Computed values

Within PBE+D3(BJ), SbTaBi2I2 (space group P-6m2) is found to have a volume of the unit cell of 170.9 Å³ and a number of atoms in the cell of 6.
Within r2SCAN+D3(BJ), C12H12Cl4AuN2 (space group P-1) is found to have a conventional cell volume (Z = 1) of 358.9 Å³.
Within PBE, Ta3Nb4C7 (space group C2/m) is found to have a conventional cell volume (Z = 2) of 316.9 Å³ and a volume per atom of 11.32 Å³.
Within r²SCAN, Zn3InBiSe6 (space group R3) is found to have a unit cell volume (hexagonal axes, 33 atoms) of 892.4 Å³ and a volume per atom of 27.04 Å³.
Within PBE, HfZr (space group P-6m2) is found to have a unit cell volume (2 atoms) of 45.85 Å³ and a volume per atom of 22.92 Å³.
Within r²SCAN, MgCd2Hg2Te5 (space group R3m) is found to have a unit-cell volume (hexagonal axes, 30 atoms) of 1052 Å³.
Within r²SCAN, PdHgCu3 (space group C2/c) is found to have a unit cell volume (20 atoms) of 278.7 Å³.
BaIrAl2In2 (space group Pmc21) was studied in PET-OMat-S (machine-learned potential), where its unit cell volume equals 288.0 Å³, its number of formula units Z equals 2 and its volume per atom equals 24.00 Å³.